Computed values

Zr₂VCN₂ in Imm2 was studied in r²SCAN, where its volume of the unit cell equals 135.8 Å³, its number of atoms in the cell equals 12 and its volume per atom equals 11.32 Å³.
Within r2SCAN+rVV10, Bi₄RbSe₇ in C2/m is found to have a volume of the unit cell of 1561 Å³ and a number of formula units Z of 4.
Within MACE-MPA-0+D3(BJ) (machine-learned potential), Ta₂ScLuN₄O₂ in Fmm2 is found to have a volume of the unit cell of 482.4 Å³ and a number of atoms in the cell of 40.
Within PBEsol, Ta₅ZrC₆ in P3̄m1 is found to have a volume of the unit cell (12 atoms) of 134.7 Å³.